{"formula": "AuBe₅", "sg": "No. 216", "xc": "r²SCAN", "phonon contribution to the Helmholtz free energy (T = 50 K) [meV per atom]": 75, "phonon contribution to the Helmholtz free energy (T = 100 K) [meV per atom]": 74, "phonon contribution to the Helmholtz free energy (T = 200 K) [meV per atom]": 66, "phonon contribution to the Helmholtz free energy (T = 298 K) [meV per atom]": 52, "phonon contribution to the Helmholtz free energy (T = 600 K) [meV per atom]": -24, "phonon contribution to the Helmholtz free energy (T = 1000 K) [meV per atom]": -180}
{"formula": "Pt₃CuZn₂", "sg": "No. 123", "xc": "r²SCAN", "remark": "metallic, and in good metals electrons carry most of the heat", "B/G": 3.05, "longitudinal speed of sound [km s⁻¹]": 4.34, "transverse sound velocity [km s⁻¹]": 2.07, "average speed of sound [km s⁻¹]": 2.33, "Debye temperature θD [K]": 289, "κph,min [W/(m·K)]": 0.82}
{"formula": "Ti₂GeN", "sg": "No. 194", "xc": "r²SCAN", "Ti 3d projected DOS at the Fermi level (states/eV per Ti atom)": 0.81, "Ge 4s projected DOS at the Fermi level (states/eV per Ge atom)": 0.031, "Ge 4p projected DOS at the Fermi level (states/eV per Ge atom)": 0.21, "N 2p projected DOS at the Fermi level (states/eV per N atom)": 0.063}
{"formula": "Ca₂CoSbO₆", "sg": "No. 11", "xc": "r²SCAN+U", "effective hole mass parallel to b [m_e]": 0.87, "effective mass of holes at an angle of 2° to [101] [m_e]": 8.6, "hole effective mass along [10−1] [m_e]": 24}
{"formula": "CuHg₂BSe₄", "sg": "No. 121", "case": "(102) face", "xc": "r²SCAN+rVV10", "E_surf [J m⁻²]": 0.32}
{"formula": "Ba(AsF6)2", "sg": "P1", "xc": "r²SCAN and r²SCAN+rVV10", "remark": "signs depend on the cell's orientation", "electro-optic coefficient r22 [pm/V]": -1.87, "electro-optic coefficient r12 [pm/V]": 1.83, "electro-optic coefficient r61 [pm/V]": 1.61, "electro-optic coefficient r52 [pm/V]": 0.47, "electro-optic coefficient r41 [pm/V]": 0.43, "electro-optic coefficient r32 [pm/V]": 0.17}
{"formula": "BaCaPt₄Bi₂Sb₂", "sg": "No. 11", "case": "m/n superlattice, m = 2, n = 2", "xc": "PBEsol", "formation enthalpy [eV atom⁻¹]": -0.68}
{"formula": "Cr₃Rh₁₃", "sg": "No. 38", "xc": "r²SCAN", "average volume per atom [Å3/atom]": 13.6}
{"formula": "MgV2(PO4)2(OH)2", "sg": "P-1", "xc": "r²SCAN+U shifted to the HSE06 gap", "zero-frequency electronic refractive index": 1.73, "optical dielectric constant": 2.99, "real part of the complex refractive index at 589 nm": 1.76, "Δn(λ → ∞)": 0.089, "589 nm birefringence": 0.097, "Abbe number": 40}
{"formula": "La2IrAuGa", "sg": "P21/m", "xc": "r²SCAN", "remark": "metallic, and in good metals electrons carry most of the heat", "B/G": 4.94, "longitudinal speed of sound [km s⁻¹]": 2.89, "transverse sound velocity [km s⁻¹]": 1.15, "average speed of sound [km s⁻¹]": 1.31, "Debye temperature θD [K]": 134, "κph,min [W/(m·K)]": 0.34}
{"formula": "LaPdF₆", "sg": "No. 2", "xc": "r²SCAN", "net spin moment [μ_B/atom]": 0.00}
{"formula": "BaPt₂Ga₅", "sg": "No. 71", "xc": "r²SCAN", "average volume per atom [Å3/atom]": 19.9}
{"formula": "AuNiS2", "sg": "C2/c", "xc": "PBEsol+DMFT", "largest screened d-shell local moment in the paramagnetic phase [μ_B]": 0.328, "maximum short-time (τ = 0) d-shell moment [μ_B]": 1.140, "quasiparticle mass enhancement": 1.565}
{"formula": "MgZn₆Se₅Te₂", "sg": "No. 160", "case": "Fe replacing Zn (site 2 of 6), 1/18 substitution", "xc": "PBEsol", "substitutional energy [eV]": 1.60}
{"formula": "cesium tetrafluoridobromate(III)", "sg": "No. 71", "xc": "HSE06", "optical dielectric constant": 2.41, "refr. index": 1.55, "birefringence δ": 0.225, "reflectance R (hν < Eg)": 0.047, "electronic polarizability [Å³ per formula unit]": 8.99}
{"formula": "LaTiVO₆", "sg": "No. 143", "xc": "HSE06", "calculated E_gap [eV]": 4.13}
{"formula": "PtSi₃P₂", "sg": "No. 1", "case": "H interstitial, under the most favorable growth conditions for the defect", "xc": "r²SCAN with HSE06 band edges", "remark": "further charges may be stable", "E_f(q = +1, EF = E_VBM) [eV]": 0.87, "E_f(q = -1, EF = E_VBM) [eV]": 2.75}
{"formula": "Ba₂UTe₄", "sg": "No. 55", "xc": "r²SCAN+rVV10", "formation energy relative to the convex hull [meV per atom]": 37, "atomisation energy per atom [eV atom⁻¹]": 4.54, "volumetric mass density [g/cm^3]": 6.04, "formation energy E_f calculated with spin–orbit coupling (SOC) [eV atom⁻¹]": -1.613}
{"formula": "Cr", "sg": "Im-3m", "expt.": "a = 2.88 Å", "xc": "PBEsol", "length of lattice vector a [Å]": 2.814}
{"formula": "SrMg₂Zn₃", "sg": "No. 63", "xc": "r²SCAN", "ρλ along the worst axis [×10⁻¹⁶ Ω m²]": 21.2}
{"formula": "KNbO3/SrZr0.25Ti0.75O3 on SrTiO3(001)", "xc": "a dielectric-dependent hybrid + spin-orbit coupling", "remark": "this method failed a lab check: barrier for electrons", "conduction-band edge of SrZr₀.₂₅Ti₀.₇₅O₃ above that of KNbO₃ [eV]": 0.662}
{"formula": "C16H15N", "sg": "P21", "xc": "r²SCAN+rVV10", "formation enthalpy [eV atom⁻¹]": -0.04}
{"formula": "Ca₃S₅O", "sg": "No. 44", "xc": "HSE06", "volumetric mass density [g/cm^3]": 2.417, "mean NN distance [Å]": 2.121, "length of lattice vector a [Å]": 5.524, "unit cell dimension b [Å]": 14.35, "unit-cell edge length c [Å]": 5.139, "average distance between each O atom and its closest neighbour [Å]": 1.698}
{"formula": "Fe4CoPd15", "sg": "P4/mmm", "xc": "r²SCAN", "Fe–Pd nearest-neighbor distance [Å]": 2.71, "Co–Pd nearest-neighbor distance [Å]": 2.72, "shortest Pd–Pd bond length [Å]": 2.72}